DFT results

Task: estimate the DFT-HSE06 result for Ga on Ca's site in Ca3Ga2P4 (C2/c) (site 4e at 0 0.1 0.25) (remark: further charges may be stable).
Answer: (1+/0) defect level above the top of the valence band 0.59 eV, (1+/0) defect level below the bottom of the conduction band 1.09 eV, (0/1-) defect level above the top of the valence band 0.65 eV and (0/1-) defect level below the bottom of the conduction band 1.04 eV